DFT results

Q: What does r²SCAN give for BiAu$_{8}$ (P4/nmm, no. 129)?
A: The unit cell volume (Z = 2) is 342.4 Å³.

Q: What does LAK give for VLi$_{3}$O$_{4}$ (P-43m, no. 215)?
A: The unit cell volume is 85.23 Å³ and the number of formula units Z is 1.

Task: estimate the GGA-PBEsol result for TaBaN$_{2}$ (R-3m, no. 166).
Answer: unit cell volume (hexagonal axes, 12 atoms) 168.6 Å³ and volume per atom 14.05 Å³

Q: What does r²SCAN give for Mg$_{4}$HgTe$_{5}$ (I-4, no. 82)?
A: The unit cell volume (20 atoms) is 681.0 Å³ and the volume per atom is 34.05 Å³.

Q: What does r2SCAN+rVV10 give for SnAs (P63/mmc)?
A: The unit cell volume (Z = 4) is 234.4 Å³.

Q: What does r²SCAN give for WNb$_{2}$Ta$_{3}$ (Imma, no. 74)?
A: The unit cell volume (Z = 4) is 422.4 Å³ and the volume per atom is 17.60 Å³.

Task: estimate the r²SCAN result for Sc$_{4}$CoZn$_{3}$Ag$_{8}$F$_{28}$ (P-1, no. 2).
Answer: unit cell volume 609.0 Å³ and number of atoms in the cell 44

Task: estimate the r²SCAN result for CaLu2O4 (Pnma).
Answer: unit cell volume 367.9 Å³ and number of atoms in the cell 28

Task: estimate the PET-OMat-S (machine-learned potential) result for Zr$_{3}$HfO$_{8}$ (Pmm2, no. 25).
Answer: unit cell volume 137.7 Å³, number of atoms in the cell 12 and volume per atom 11.48 Å³

Q: What does r²SCAN give for PtCo$_{16}$Si$_{15}$ (Fm-3m, no. 225)?
A: The unit cell volume is 1366 Å³ and the number of atoms in the cell is 128.

Task: estimate the GGA-PBEsol result for GeSiO$_{4}$ (C222$_{1}$, no. 20).
Answer: unit cell volume (24 atoms) 347.2 Å³

Q: What does r²SCAN give for RuP (P-1, no. 2)?
A: The unit cell volume is 323.3 Å³ and the number of atoms in the cell is 24.

Task: estimate the r2SCAN+rVV10 result for Sn$_{4}$InRa (P6/mmm, no. 191).
Answer: unit cell volume 185.8 Å³ and number of atoms in the cell 6

Q: What does GGA-PBEsol give for Sn$_{2}$FeCrCu$_{4}$S$_{8}$ (I-4m2, no. 119)?
A: The unit cell volume is 620.6 Å³ and the number of atoms in the cell is 32.

Task: estimate the rVV10 result for calcite-type VBO$_{3}$ (R-3c, no. 167).
Answer: unit cell volume (hexagonal axes) 274.8 Å³ and number of formula units Z 6

Q: What does PBE+D3(BJ) give for ReNbS$_{4}$ (P-6m2, no. 187)?
A: The unit cell volume is 106.0 Å³ and the number of atoms in the cell is 6.

Q: What does GGA-PBEsol give for zinc-blende SiGe (F-43m)?
A: The unit cell volume (8 atoms) is 171.6 Å³ and the volume per atom is 21.45 Å³.

Task: estimate the r²SCAN result for Co$_{4}$ThYB$_{4}$ (P4/mmm, no. 123).
Answer: unit cell volume (Z = 1) 121.7 Å³

Q: What does rev-vdW-DF2 give for NbCrS$_{2}$Se$_{2}$ (P2/m, no. 10)?
A: The unit cell volume (6 atoms) is 117.2 Å³.

Q: What does EAM (force field) give for Co2PtNi2 (C2/m)?
A: The unit cell volume (10 atoms) is 114.9 Å³.

Task: estimate the GGA-PBEsol result for TlBr2I (P63/mmc).
Answer: unit cell volume (Z = 2) 380.9 Å³

Task: estimate the MACE-MPA-0 (machine-learned potential) result for zinc-blende TaC.
Answer: unit cell volume 110.5 Å³ and number of atoms in the cell 8

Q: What does HSE give for Co2ZnPb (Immm) (remark: doubtful: this method may have relaxed the cell to another structure than the given one)?
A: The unit cell volume (Z = 2) is 139.7 Å³.

Task: estimate the MACE-MPA-0 (machine-learned potential) result for Mg$_{2}$Ge (P-62m, no. 189).
Answer: unit cell volume 180.1 Å³, number of atoms in the cell 9 and volume per atom 20.01 Å³